Calculated properties

- Al2TeSe4 (I4/m, #87), neutral antisite selenium on the tellurium sublattice (Se_Te), pure-element reservoirs, 28-atom supercell: DFT-HSE06 formation energy E_f 0.52 eV